First-principles data

Formula & Space group & Theory & Result \\
\hline
Y3Mn2Si3 & Cmcm & r2SCAN meta-GGA & unit-cell volume 633.9 Å³; number of atoms in the cell 32 \\
tetragonal AcRu2Ga2 & I4/mmm & DFT (PBEsol) & unit-cell volume 190.4 Å³; number of formula units Z 2 \\
orthorhombic Sr2BiVO6 & Cmc21 & r2SCAN meta-GGA & unit-cell volume (Z = 4) 661.6 Å³ \\
orthorhombic HfVO4 & Cmmm & DFT (PBE) & unit-cell volume 137.3 Å³; number of formula units Z 2; volume per atom 11.44 Å³ \\
orthorhombic Rh3Cu2Ag2 & Cmcm & DFT (PBEsol) & unit-cell volume 389.3 Å³; number of formula units Z 4 \\
TiTaGeSi3 & C2 & DFT (PBE) & unit-cell volume 178.5 Å³; number of atoms in the cell 12 \\
tetragonal CuFeS2 & I-42d & AM05 & unit-cell volume (16 atoms) 271.5 Å³ \\
hexagonal NiCu3 & P-6m2 & PET-OMat-S (machine-learned potential) & unit-cell volume 45.93 Å³; number of formula units Z 1 \\
trigonal InGaAlAs3 & P3m1 & DFT (PBEsol) & unit-cell volume (6 atoms) 147.7 Å³ \\
tetragonal SrZn2AlSi & I4mm & DFT (PBEsol) & unit-cell volume 192.8 Å³; number of formula units Z 2 \\
trigonal BiAuHfTe4 & P-3m1 & r2SCAN+rVV10 & unit-cell volume (Z = 2) 436.9 Å³; volume per atom 31.21 Å³ \\
orthorhombic ordered Sn0.5Si0.5O2 & Cmmm & DFT (PBE) & unit-cell volume 123.6 Å³; number of atoms in the cell 12; volume per atom 10.30 Å³ \\
rhombohedral KNbO3 & R3m & rSCAN & unit-cell volume (hexagonal axes, 15 atoms) 198.5 Å³ \\
monoclinic Na2N2F & C2/m & DFT (PBEsol) & unit-cell volume (Z = 2) 126.7 Å³ \\
hexagonal AlB2 & P6/mmm & r2SCAN meta-GGA & unit-cell volume (3 atoms) 25.35 Å³ \\
trigonal MgAg5VO6 & P-31c & PBE+U & unit-cell volume (26 atoms) 341.6 Å³; volume per atom 13.14 Å³ \\